crystal & symmetry & system & method & result \\
\hline
CaB2C6 & Fmm2 & (010) surface & DFT (r2SCAN) & work function 2.46 eV \\
Y2AuTe & Cmcm & - & r2SCAN+rVV10 & volume 26.4 Å³/atom \\